Within hybrid DFT (HSE06), diffusion of O-site N via O vacancies in hexagonal lanthanum(III) oxide (space group P3̄m1, no. 164) (1- charge state) (remark: At the highest saddle the closed shell isn't the lowest electronic state) is found to have a migration barrier in the (0 0 1) plane of 2.01 eV and a highest saddle-point energy for solute jumps of 2.01 eV.
Within RPA+ on HSE06's orbitals, diffusion of interstitial Fe in hexagonal boron nitride (1+ charge state, unpaired electrons: 3) (remark: this method missed its lab check) is found to have a migration barrier in the (0 0 1) plane of 0.35 eV.
Within HSE06 on a learned potential's paths, migration of the Cu vacancy in orthorhombic BaCuDyTe₃ (space group Cmcm, no. 63) (ion charge: 1, path: the easiest) is found to have a barrier height for migration of 1.40 eV.
Diffusion of interstitial N in corundum aluminium oxide (3+ charge state) was studied in RPA+ on HSE06's orbitals (remark: r2SCAN's barrier changed by +0.36 eV from the smaller supercell to the larger, so it may not be converged in the cell's size; r2SCAN's value in the smaller cell, where this and the later corrections are taken, differs from the larger cell's by 0.36 eV; this method missed its lab check), where its migration energy Em for 3D transport equals 3.38 eV.
Diffusion of interstitial Co in bulk 2H-molybdenum(IV) sulfide (space group P6₃/mmc, no. 194) (1+ charge state, unpaired electrons: 2) was studied in DFT (r2SCAN), where its migration barrier in the (0 0 1) plane equals 0.50 eV.
Be migration by the interstitial mechanism in SiC (4H, charge +2) was studied in RPA+ on r²SCAN's orbitals (remark: this method missed its lab check), where its migration barrier in the (0 0 1) plane equals 1.96 eV.
Within r²SCAN on a learned potential's paths, migration of the Ag vacancy in 2H-metallic silver (path: the easiest) is found to have a barrier height for migration of 0.56 eV.
Diffusion of C-site S via C vacancies in diamond-cubic carbon (space group Fd3̄m, no. 227) (neutral charge state) was studied in hybrid DFT (HSE06) (remark: The program warned of excitonic_instability at the lowest form or on the highest hop, so an electronic state may not be the lowest), where its migration barrier for 3D percolation equals 8.18 eV and its highest saddle-point energy for solute jumps equals 8.18 eV.
Diffusion of interstitial P in polar orthorhombic hafnium dioxide (5+ charge state) was studied in DFT (r2SCAN) (remark: this method missed its lab check), where its ΔEm ([0 0 1] direction) equals 1.44 eV.
Within DFT (r2SCAN), Al migration by the interstitial mechanism in SnO (space group P4/nmm) (tetragonal, charge +3) (remark: The lowest form's or the saddle's largest moves, in the smaller cell and then in HSE06, add up to over 0.8 Å, so HSE06's value is less sure) is found to have a migration barrier in the (0 0 1) plane of 1.88 eV and an upper-bound migration barrier for 3D percolation of 2.50 eV.
Diffusion of O-site N via O vacancies in α-quartz germanium oxide (1+ charge state) was studied in hybrid DFT (HSE06) (remark: r2SCAN's barrier changed by -0.34 eV from the smaller supercell to the larger, so it may not be converged in the cell's size; In r2SCAN a form with the empty site further from the guest, or the host further rearranged, lies up to 1.4 eV below the lowest compact form; The r2SCAN search in 243 sites also met a path whose top is at only about 2.0 eV; this method missed its lab check), where its migration energy Em for 3D transport equals 2.96 eV.
Diffusion of interstitial W in zinc-blende boron monoarsenide (neutral charge state) was studied in RPA+ on HSE06's orbitals (remark: In r2SCAN the search met a form with two or more host atoms on other elements' sites, 2.8 eV under the path's top; r2SCAN's value in the smaller cell, where this and the later corrections are taken, differs from the larger cell's by 0.29 eV; this method missed its lab check), where its migration energy Em for 3D transport equals 3.39 eV.
Migration of the N vacancy in orthorhombic NTiZr₂ (space group Immm, no. 71) (path: the easiest) was studied in r²SCAN on a learned potential's paths, where its barrier height for migration equals 2.51 eV.
Within DFT (r2SCAN), S migration by the interstitial mechanism in MgO (rock-salt, charge 0) (remark: this method missed its lab check) is found to have a migration energy Em for 3D transport of 1.05 eV.
Within r²SCAN on a learned potential's paths, diffusion of interstitial Mo in tetragonal As₄Mo₅ (space group I4/m, no. 87) (path: the easiest) is found to have a barrier height for migration of 0.72 eV.
Diffusion of interstitial Mn in wurtzite zinc monoxide (2+ charge state, unpaired electrons: 5) was studied in RPA+ on r²SCAN's orbitals (remark: this method missed its lab check), where its migration energy Em for 3D transport equals 0.74 eV.